First-principles data

compound, space group, method, result
orthorhombic ordered Ta0.5Nb0.5N, #44, PBEsol, cell volume 85.20 Å³; number of atoms in the cell 8
tetragonal As2AuMn2Rb, #139, r2SCAN+rVV10, unit-cell volume 296.0 Å³; number of atoms in the cell 12